r²SCAN+rVV10 with HSE06 band edges run on matlockite-type PbBrF(001) deposited on cubic PtP2(100) finished: VBO (PbBrF relative to PtP2) = -1.47 eV
r²SCAN+rVV10 with HSE06 band edges run on 4H SiC(10-10) on Pm-3m RbHgF3(100) finished: VBO (SiC relative to RbHgF3) = 0.20 eV, CBO (SiC relative to RbHgF3) = 1.12 eV